[r2SCAN] Sb2AsSe2 (space group C2/m): unit-cell volume = 553.8 Å³, number of atoms in the cell = 20
[r2SCAN] Sr2AcPaO6 (space group P21/c): unit cell volume = 342.4 Å³, number of atoms in the cell = 20
[HISS+SOC] Al5InGa2Sb4As4 (space group P1): unit cell volume = 430.0 Å³, number of formula units Z = 1
[PBEsol] Sc2PtPdGa2 (space group P-6m2): cell volume = 99.96 Å³, number of atoms in the cell = 6
[HISS] Hf4Ni4AlGaSb2 (space group I-4): unit-cell volume (24 atoms) = 421.8 Å³
[PET-MAD-S 1.6 (machine-learned potential)] Zr12In2SnBi (space group Fm-3): conventional cell volume = 1454 Å³, number of formula units Z = 4
[r2SCAN] HgZn4Se3Te2 (space group C2): unit cell volume = 525.0 Å³, number of formula units Z = 2
[r2SCAN] NaOsO3 (space group R-3): unit cell volume (hexagonal axes) = 375.6 Å³, number of formula units Z = 6
[mBEEF] RbClF (space group I4/mmm): unit-cell volume = 308.0 Å³, number of formula units Z = 4
[LDA] Th2ZnN3 (space group Immm): volume of the conventional unit cell (12 atoms) = 171.2 Å³
[PBEsol] Li3Al2 (space group R-3m): cell volume (hexagonal axes) = 240.9 Å³, number of formula units Z = 3
[r2SCAN] CeNp2Zr3N6 (space group C2/m): unit cell volume (24 atoms) = 326.4 Å³, volume per atom = 13.60 Å³
[PBEsol] MgScIr2Ga2 (space group P-3m1): unit cell volume (6 atoms) = 92.49 Å³
[GFN1-xTB (tight binding)] Ag2HgI4 (space group P-42m): unit cell volume = 269.1 Å³, number of formula units Z = 1
[r2SCAN] Al5Si (space group Cmmm): unit cell volume = 186.0 Å³, number of atoms in the cell = 12, volume per atom = 15.50 Å³
[r2SCAN] Ag3Pd3O8 (space group R-3m): volume of the conventional unit cell (hexagonal axes) = 536.8 Å³, number of formula units Z = 3
[HSE06] Ca2TiSnO6 (space group Fm-3m): cell volume = 485.0 Å³, number of atoms in the cell = 40
[PBEsol] Cu2AlGaCl8 (space group C2): unit cell volume = 598.0 Å³, number of formula units Z = 2, volume per atom = 24.92 Å³
[PBEsol] BaV3O6(AsO3)(TeO3) (space group P63): volume of the unit cell (Z = 2) = 496.4 Å³
[revPBE+D3] chalcopyrite AgFeSe2: cell volume (Z = 4) = 360.8 Å³
[PBEsol] KLi2Sb (space group R3m): cell volume V (hexagonal axes, Z = 3) = 356.7 Å³
[PET-OMat-S (machine-learned potential)] La2Al2Ge (space group Cmcm): conventional cell volume (Z = 4) = 516.8 Å³, volume per atom = 25.84 Å³
[mBEEF] Ta5NbC3 (space group Cm): unit-cell volume (18 atoms) = 243.1 Å³, volume per atom = 13.50 Å³
[HSE06] TiB3 (space group C2/m): cell volume = 134.2 Å³, number of formula units Z = 4